First-principles data

At the DFT-PBEsol level, NbP (I41md) shows a cell volume V of 125.5 Å³, a number of atoms in the cell of 8 and a volume per atom of 15.69 Å³.